Computed values

PtGa (Pnma); r2SCAN; gallium electric field gradient (V_zz) 3.22 ×10²¹ V/m²; EFG asymmetry (Ga) 0.17; magnitude of the Ga quadrupole coupling constant 13.3 MHz; frequency of the uppermost Ga NQR line 6.69 MHz
BaSnO3–BaHfxTi1−xO3 (x = 0.25) heterointerface, pseudomorphic on BaSnO3(001); a dielectric-dependent hybrid with spin–orbit coupling (remark: this method failed a lab check: barrier for electrons); CBO (second layer relative to the first layer) 0.924 eV
Ti4GeSi (P4/mcc); MACE-MPA-0 (machine-learned potential); bulk modulus 150 GPa
eta-AuSn4 (Ccce); r2SCAN; bulk modulus 61 GPa
SmHoNCl3 (C2/m); r2SCAN+rVV10; nitrogen electric field gradient (V_zz) 1.77 ×10²¹ V/m²; EFG asymmetry (N) 0.23; magnitude of the N quadrupole coupling constant 0.875 MHz; frequency of the uppermost N NQR line 0.706 MHz
PbxSn1−xO (x = 0.75) (P4/nmm), randomly substituted solid solution; HSE06; computed band gap 1.2 eV
Mg5SSe4 (R3m); HSE06; computed band gap 3.6 eV
SnSiGe2 (P-4m2), -0.75% biaxial strain in the (001) plane; PBEsol; E(ε) − E(0) 1.042 meV/atom; avg. in-plane stress (+ = tension) -0.852 GPa
CaCu4Al6 (P-6m2); r2SCAN; width of the hyperbolic frequency range 0.00 eV; absorptive part ε_2 of the interband dielectric function averaged from 800 to 2500 nm 55
Cs2Ni(SO4)2·6H2O (P2_1/c); r2SCAN+U; Pugh's ratio B/G 2.87; longitudinal wave velocity 3.78 km s⁻¹; transverse acoustic velocity 1.84 km s⁻¹; Debye-averaged speed of sound 2.07 km s⁻¹; T_D 273 K; minimum lattice thermal conductivity 0.81 W m-1 K-1
Sc6Ge2PSe3 (C2/m); r2SCAN; computed band gap 0.0 eV
Ag4SF4 (C2/m); r2SCAN; ΔE_f -1.0 eV/atom